Calculated properties

Co2FeNTi3 (Fd-3m) / r2SCAN meta-GGA / unit-cell volume (Z = 16) 1350 Å³